Simulation summary

formula	symmetry	case	functional	remark	result
Tl3Ce3TiS8	R-3m	-	r2SCAN+rVV10	-	electric field gradient V$_{zz}$ at Tl -8.75 ×10²¹ V/m²; Tl quadrupolar asymmetry parameter η$_Q$ 0.36; electric field gradient V$_{zz}$ at Ti -0.91 ×10²¹ V/m²; Ti quadrupolar asymmetry parameter η$_Q$ 0.04; magnitude of the Ti quadrupole coupling constant 5.44 MHz; highest NQR transition frequency for Ti 1.16 MHz
triclinic C$_5$H$_3$BrN$_2$O$_2$	P1	external pressure of 4 GPa	rVV10	doubtful	electron effective mass 1.80 m_e